DFT results

BaNi(SeO3)2 (space group C2/c, monoclinic); r2SCAN+U; CV,m at 50 K 54 J/(mol K); CV,m at 100 K 106 J/(mol K); CV,m at 200 K 162 J/(mol K); CV,m at 298 K 193 J/(mol K); CV,m at 600 K 230 J/(mol K); CV,m at 1000 K 242 J/(mol K)
Na4TlIn3O8 (space group R-3m); r2SCAN meta-GGA; CV,m at 50 K 53 J/(mol K); CV,m at 100 K 152 J/(mol K); CV,m at 200 K 282 J/(mol K); CV,m at 298 K 336 J/(mol K); CV,m at 600 K 381 J/(mol K); CV,m at 1000 K 392 J/(mol K)
MnVF5 (space group C2/c, monoclinic); r2SCAN+U; CV,m at 50 K 31.5 J/(mol K); CV,m at 100 K 75.6 J/(mol K); CV,m at 200 K 124.6 J/(mol K); CV,m at 298 K 146.3 J/(mol K); CV,m at 600 K 166.6 J/(mol K); CV,m at 1000 K 171.5 J/(mol K)
RuC4O4F6 (space group P-1); r2SCAN+rVV10; CV,m at 50 K 57 J/(mol K); CV,m at 100 K 106 J/(mol K); CV,m at 200 K 174 J/(mol K); CV,m at 298 K 222 J/(mol K); CV,m at 600 K 304 J/(mol K); CV,m at 1000 K 344 J/(mol K)
ZrSe2S (space group P21/m, monoclinic); r2SCAN+rVV10; CV,m at 50 K 28.8 J/(mol K); CV,m at 100 K 59.2 J/(mol K); CV,m at 200 K 84.8 J/(mol K); CV,m at 298 K 92.4 J/(mol K); CV,m at 600 K 98.0 J/(mol K); CV,m at 1000 K 99.2 J/(mol K)
LiAgGa2Te4 (space group I-4); r2SCAN+rVV10; CV,m at 50 K 85.6 J/(mol K); CV,m at 100 K 140.0 J/(mol K); CV,m at 200 K 178.4 J/(mol K); CV,m at 298 K 188.8 J/(mol K); CV,m at 600 K 196.8 J/(mol K); CV,m at 1000 K 198.4 J/(mol K)
In5As3Se3 (space group Pmm2); r2SCAN+rVV10; CV,m at 50 K 111 J/(mol K); CV,m at 100 K 192 J/(mol K); CV,m at 200 K 248 J/(mol K); CV,m at 298 K 262 J/(mol K); CV,m at 600 K 271 J/(mol K); CV,m at 1000 K 273 J/(mol K)
Nd3WO6(BO3) (space group P63, hexagonal); r2SCAN meta-GGA; CV,m at 50 K 46 J/(mol K); CV,m at 100 K 115 J/(mol K); CV,m at 200 K 204 J/(mol K); CV,m at 298 K 255 J/(mol K); CV,m at 600 K 315 J/(mol K); CV,m at 1000 K 336 J/(mol K)
CdTe (space group P6422, hexagonal); r2SCAN+rVV10; CV,m at 50 K 28.2 J/(mol K); CV,m at 100 K 41.6 J/(mol K); CV,m at 200 K 47.6 J/(mol K); CV,m at 298 K 48.8 J/(mol K); CV,m at 600 K 49.6 J/(mol K); CV,m at 1000 K 49.8 J/(mol K) [expt.: CdTe (cubic, F-43m): heat capacity 49.2 J/(mol K) (300 K)]
RhSnTe (space group P21/c); r2SCAN meta-GGA; CV,m at 50 K 24.3 J/(mol K); CV,m at 100 K 51.9 J/(mol K); CV,m at 200 K 67.8 J/(mol K); CV,m at 298 K 71.4 J/(mol K); CV,m at 600 K 74.1 J/(mol K); CV,m at 1000 K 74.4 J/(mol K)
ZnGaPS (space group R3m, rhombohedral); r2SCAN meta-GGA; CV,m at 50 K 20.8 J/(mol K); CV,m at 100 K 47.6 J/(mol K); CV,m at 200 K 77.6 J/(mol K); CV,m at 298 K 88.4 J/(mol K); CV,m at 600 K 96.8 J/(mol K); CV,m at 1000 K 98.8 J/(mol K)
Sc2CrTeO8 (space group Cmmm, orthorhombic); r2SCAN meta-GGA; CV,m at 50 K 18 J/(mol K); CV,m at 100 K 72 J/(mol K); CV,m at 200 K 167 J/(mol K); CV,m at 298 K 220 J/(mol K); CV,m at 600 K 275 J/(mol K); CV,m at 1000 K 290 J/(mol K)
PtSeS (space group P21/m, monoclinic); r2SCAN+rVV10; CV,m at 50 K 15.3 J/(mol K); CV,m at 100 K 38.7 J/(mol K); CV,m at 200 K 61.2 J/(mol K); CV,m at 298 K 68.1 J/(mol K); CV,m at 600 K 72.9 J/(mol K); CV,m at 1000 K 74.1 J/(mol K)
caoxite (CaC2O4·3H2O); r2SCAN+rVV10; CV,m at 50 K 37 J/(mol K); CV,m at 100 K 93 J/(mol K); CV,m at 200 K 162 J/(mol K); CV,m at 298 K 208 J/(mol K); CV,m at 600 K 282 J/(mol K); CV,m at 1000 K 326 J/(mol K)
Pb2As2O5 (space group P21/c); r2SCAN meta-GGA; CV,m at 50 K 61.2 J/(mol K); CV,m at 100 K 106.2 J/(mol K); CV,m at 200 K 157.5 J/(mol K); CV,m at 298 K 183.6 J/(mol K); CV,m at 600 K 211.5 J/(mol K); CV,m at 1000 K 219.6 J/(mol K)
foordite (SnNb2O6); r2SCAN meta-GGA; CV,m at 50 K 28.8 J/(mol K); CV,m at 100 K 75.6 J/(mol K); CV,m at 200 K 141.3 J/(mol K); CV,m at 298 K 174.6 J/(mol K); CV,m at 600 K 208.8 J/(mol K); CV,m at 1000 K 218.7 J/(mol K)